DFT results

r2SCAN meta-GGA predicts that Hf3NbC2As2 (space group #156) has a Drude plasma frequency of 3.37 eV, a root-mean-square Fermi velocity of 3.93 ×10⁵ m/s, a product of resistivity and mean free path of 18.0 ×10⁻¹⁶ Ω m², a minimum unscreened plasma frequency of 2.76 eV, a Drude plasma energy (maximum over directions) of 3.64 eV and a resistivity scaling figure of merit ρλ for the best axis of 15.6 ×10⁻¹⁶ Ω m². r2SCAN meta-GGA gives CaLaPd8B2 (space group #191) a Drude plasma frequency of 3.64 eV, a root-mean-square Fermi velocity of 6.15 ×10⁵ m/s, a product of resistivity and mean free path of 24.1 ×10⁻¹⁶ Ω m², a minimum unscreened plasma frequency of 2.61 eV, a Drude plasma energy (maximum over directions) of 5.10 eV and a resistivity scaling figure of merit ρλ for the best axis of 12.9 ×10⁻¹⁶ Ω m².